Simulation summary

Task: estimate the r²SCAN result for monoclinic Fe₂Y₂C₃ (C2/m).
Answer: E_above_hull 117 meV per atom, atomization energy per atom 5.99 eV atom⁻¹, DOS at EF 0.45 per eV per atom, bare linear specific-heat coefficient γb 7.35 mJ/(mol K²) and mass density 6.23 g/cm^3

Task: estimate the r²SCAN result for monoclinic Fe₃Sc₂Si₄ (P2₁/c).
Answer: E_above_hull 104 meV per atom, atomization energy per atom 5.00 eV atom⁻¹, DOS at EF 0.47 per eV per atom, bare linear specific-heat coefficient γb 10.08 mJ/(mol K²) and mass density 5.01 g/cm^3

Task: estimate the r²SCAN+rVV10 result for Ba2In2Bi2P (C2/m).
Answer: E_above_hull 65 meV per atom, atomization energy per atom 3.36 eV atom⁻¹, DOS at EF 0.26 per eV per atom, bare linear specific-heat coefficient γb 4.34 mJ/(mol K²), mass density 6.92 g/cm^3 and formation enthalpy with spin-orbit coupling -0.740 eV atom⁻¹

Q: What does r²SCAN give for tetragonal SnWTi₂ (P4/mmm)?
A: The E_above_hull is 73 meV per atom, the atomization energy per atom is 5.37 eV atom⁻¹, the DOS at EF is 0.37 per eV per atom, the bare linear specific-heat coefficient γb is 3.48 mJ/(mol K²), the mass density is 9.70 g/cm^3 and the formation enthalpy with spin-orbit coupling is -0.208 eV atom⁻¹.

Q: What does r²SCAN+rVV10 give for Sb3AsTe3 (R-3m)?
A: The E_above_hull is 22 meV per atom, the atomization energy per atom is 2.78 eV atom⁻¹, the DOS at EF is 0.04 per eV per atom, the bare linear specific-heat coefficient γb is 0.70 mJ/(mol K²), the mass density is 6.39 g/cm^3 and the formation enthalpy with spin-orbit coupling is -0.066 eV atom⁻¹.

Q: What does r²SCAN give for monoclinic Cu₃BaAs₂ (C2/m)?
A: The E_above_hull is 6 meV per atom, the atomization energy per atom is 3.76 eV atom⁻¹, the DOS at EF is 0.33 per eV per atom, the bare linear specific-heat coefficient γb is 4.68 mJ/(mol K²) and the mass density is 6.82 g/cm^3.

Q: What does r²SCAN give for orthorhombic Cr₅Ti (Cmmm)?
A: The E_above_hull is 67 meV per atom, the atomization energy per atom is 3.62 eV atom⁻¹, the DOS at EF is 0.51 per eV per atom, the bare linear specific-heat coefficient γb is 7.14 mJ/(mol K²) and the mass density is 6.26 g/cm^3.

Q: What does r²SCAN give for monoclinic In₆Pt₃Ca (P2₁/m)?
A: The E_above_hull is 78 meV per atom, the atomization energy per atom is 3.97 eV atom⁻¹, the DOS at EF is 0.37 per eV per atom, the bare linear specific-heat coefficient γb is 8.7 mJ/(mol K²), the mass density is 9.94 g/cm^3 and the formation enthalpy with spin-orbit coupling is -0.599 eV atom⁻¹.

Q: What does r²SCAN give for BaPd2InSn (P4/nmm)?
A: The E_above_hull is 6 meV per atom, the atomization energy per atom is 3.90 eV atom⁻¹, the DOS at EF is 0.64 per eV per atom, the bare linear specific-heat coefficient γb is 7.50 mJ/(mol K²), the mass density is 7.87 g/cm^3 and the formation enthalpy with spin-orbit coupling is -0.721 eV atom⁻¹.

Task: estimate the r²SCAN+U result for rhombohedral Fe₃Zn₂MgO₈ (R3̄m).
Answer: E_above_hull 26 meV per atom, DOS at EF 0.43 per eV per atom, bare linear specific-heat coefficient γb 14.1 mJ/(mol K²) and mass density 5.04 g/cm^3

Task: estimate the r²SCAN result for cubic Sn₁₂Co₄Y (Im3̄).
Answer: E_above_hull 140 meV per atom, atomization energy per atom 3.63 eV atom⁻¹, DOS at EF 0.53 per eV per atom, bare linear specific-heat coefficient γb 21.1 mJ/(mol K²), mass density 7.56 g/cm^3 and formation enthalpy with spin-orbit coupling 0.028 eV atom⁻¹

Task: estimate the r²SCAN+rVV10 result for orthorhombic VPtTe₅ (Cmcm).
Answer: E_above_hull 106 meV per atom, atomization energy per atom 3.68 eV atom⁻¹, DOS at EF 0.35 per eV per atom, bare linear specific-heat coefficient γb 5.74 mJ/(mol K²), mass density 7.82 g/cm^3 and formation enthalpy with spin-orbit coupling -0.300 eV atom⁻¹

Q: What does r²SCAN give for orthorhombic Ga₉In₃Cu₂ (Immm)?
A: The E_above_hull is 93 meV per atom, the atomization energy per atom is 2.85 eV atom⁻¹, the DOS at EF is 0.34 per eV per atom, the bare linear specific-heat coefficient γb is 11.2 mJ/(mol K²) and the mass density is 7.02 g/cm^3.

Q: What does r²SCAN give for cubic Rh₂PdS₄ (Fd3̄m)?
A: The E_above_hull is 46 meV per atom, the atomization energy per atom is 4.36 eV atom⁻¹, the DOS at EF is 0.63 per eV per atom, the bare linear specific-heat coefficient γb is 10.43 mJ/(mol K²) and the mass density is 6.02 g/cm^3.

Task: estimate the r²SCAN result for monoclinic Sc₆CP₂ (P2₁/c).
Answer: E_above_hull 0.0 meV per atom, atomization energy per atom 5.27 eV atom⁻¹, DOS at EF 0.52 per eV per atom, bare linear specific-heat coefficient γb 11.16 mJ/(mol K²) and mass density 3.40 g/cm^3

Q: What does r²SCAN give for hexagonal Sn₂In₃CuCa₃ (P6̄2m)?
A: The E_above_hull is 24 meV per atom, the atomization energy per atom is 3.19 eV atom⁻¹, the DOS at EF is 0.23 per eV per atom, the bare linear specific-heat coefficient γb is 4.86 mJ/(mol K²), the mass density is 5.58 g/cm^3 and the formation enthalpy with spin-orbit coupling is -0.538 eV atom⁻¹.

Task: estimate the r²SCAN result for orthorhombic Co₆Zr₅Hf (Immm).
Answer: E_above_hull 1 meV per atom, atomization energy per atom 5.60 eV atom⁻¹, DOS at EF 0.50 per eV per atom, bare linear specific-heat coefficient γb 14.2 mJ/(mol K²), mass density 8.33 g/cm^3 and formation enthalpy with spin-orbit coupling -0.335 eV atom⁻¹

Task: estimate the r²SCAN result for tetragonal Ru₃Ta (I4/mmm).
Answer: E_above_hull 83 meV per atom, atomization energy per atom 6.90 eV atom⁻¹, DOS at EF 0.98 per eV per atom, bare linear specific-heat coefficient γb 9.20 mJ/(mol K²), mass density 13.81 g/cm^3 and formation enthalpy with spin-orbit coupling -0.188 eV atom⁻¹

Task: estimate the r²SCAN result for orthorhombic Zn₅Ag₄Sc₂ (Fmmm).
Answer: E_above_hull 94 meV per atom, atomization energy per atom 2.60 eV atom⁻¹, DOS at EF 0.57 per eV per atom, bare linear specific-heat coefficient γb 14.9 mJ/(mol K²) and mass density 7.10 g/cm^3

Task: estimate the r²SCAN result for hexagonal Co₁₂Li₂P₇ (P6̄).
Answer: E_above_hull 0.0 meV per atom, atomization energy per atom 4.52 eV atom⁻¹, DOS at EF 0.35 per eV per atom, bare linear specific-heat coefficient γb 17.4 mJ/(mol K²) and mass density 6.72 g/cm^3

Task: estimate the r²SCAN result for cubic MoW₃ (Fm3̄m).
Answer: E_above_hull 2 meV per atom, atomization energy per atom 7.39 eV atom⁻¹, DOS at EF 0.45 per eV per atom, bare linear specific-heat coefficient γb 4.28 mJ/(mol K²), mass density 16.97 g/cm^3 and formation enthalpy with spin-orbit coupling 0.007 eV atom⁻¹

Task: estimate the r²SCAN result for orthorhombic GaCu₂Se₃ (Imm2).
Answer: E_above_hull 0.0 meV per atom, atomization energy per atom 3.50 eV atom⁻¹, DOS at EF 0.50 per eV per atom, bare linear specific-heat coefficient γb 7.02 mJ/(mol K²) and mass density 5.65 g/cm^3

Task: estimate the r²SCAN result for monoclinic Sn₃CuSc₃ (C2/m).
Answer: E_above_hull 83 meV per atom, atomization energy per atom 4.25 eV atom⁻¹, DOS at EF 0.58 per eV per atom, bare linear specific-heat coefficient γb 9.59 mJ/(mol K²), mass density 6.05 g/cm^3 and formation enthalpy with spin-orbit coupling -0.576 eV atom⁻¹

Q: What does r²SCAN give for TaMnZn (R-3m)?
A: The E_above_hull is 33 meV per atom, the atomization energy per atom is 4.32 eV atom⁻¹, the DOS at EF is 0.60 per eV per atom, the bare linear specific-heat coefficient γb is 4.23 mJ/(mol K²), the mass density is 11.52 g/cm^3 and the formation enthalpy with spin-orbit coupling is -0.106 eV atom⁻¹.

Task: estimate the r²SCAN result for tetragonal Al₈Cu₄Sm (I4/mmm).
Answer: E_above_hull 0.0 meV per atom, DOS at EF 0.24 per eV per atom, bare linear specific-heat coefficient γb 7.5 mJ/(mol K²) and mass density 5.24 g/cm^3

Task: estimate the r²SCAN result for orthorhombic RhTi₂ (Cmcm).
Answer: E_above_hull 46 meV per atom, atomization energy per atom 5.56 eV atom⁻¹, DOS at EF 0.77 per eV per atom, bare linear specific-heat coefficient γb 5.43 mJ/(mol K²) and mass density 7.21 g/cm^3
Experimentally, RhTi2 (phase not stated) has a Sommerfeld coefficient of 4.74 mJ/(mol K²) (low-temperature specific heat) and a density of 6.76 g/cm³.

Task: estimate the r²SCAN result for orthorhombic In₃Sr₄Ge (Pmm2).
Answer: E_above_hull 22 meV per atom, atomization energy per atom 2.88 eV atom⁻¹, DOS at EF 0.27 per eV per atom, bare linear specific-heat coefficient γb 5.12 mJ/(mol K²) and mass density 4.65 g/cm^3

Q: What does r²SCAN give for tetragonal Pd₉Cr₂Te (P4/mmm)?
A: The E_above_hull is 37 meV per atom, the atomization energy per atom is 4.01 eV atom⁻¹, the DOS at EF is 1.17 per eV per atom, the bare linear specific-heat coefficient γb is 33.1 mJ/(mol K²), the mass density is 10.69 g/cm^3 and the formation enthalpy with spin-orbit coupling is -0.158 eV atom⁻¹.

Task: estimate the r²SCAN+rVV10 result for rhombohedral EuLaTe₂ (R3̄m).
Answer: E_above_hull 9 meV per atom, atomization energy per atom 4.81 eV atom⁻¹, DOS at EF 0.49 per eV per atom, bare linear specific-heat coefficient γb 4.64 mJ/(mol K²), mass density 6.71 g/cm^3 and formation enthalpy with spin-orbit coupling -1.891 eV atom⁻¹

Q: What does r²SCAN give for YBi3Ru4O14 (R-3m)?
A: The E_above_hull is 8 meV per atom, the atomization energy per atom is 4.98 eV atom⁻¹, the DOS at EF is 0.26 per eV per atom, the bare linear specific-heat coefficient γb is 13.4 mJ/(mol K²), the mass density is 8.20 g/cm^3 and the formation enthalpy with spin-orbit coupling is -1.469 eV atom⁻¹.

Task: estimate the r²SCAN result for rhombohedral Hf₄SrS₈ (R3̄m).
Answer: E_above_hull 0.0 meV per atom, atomization energy per atom 5.83 eV atom⁻¹, DOS at EF 0.32 per eV per atom, bare linear specific-heat coefficient γb 9.8 mJ/(mol K²), mass density 5.44 g/cm^3 and formation enthalpy with spin-orbit coupling -1.914 eV atom⁻¹

Task: estimate the r²SCAN result for hexagonal Sn₃Pt₂PdLa₃ (P6̄2m).
Answer: E_above_hull 0.0 meV per atom, atomization energy per atom 5.22 eV atom⁻¹, DOS at EF 0.34 per eV per atom, bare linear specific-heat coefficient γb 7.20 mJ/(mol K²), mass density 9.77 g/cm^3 and formation enthalpy with spin-orbit coupling -1.095 eV atom⁻¹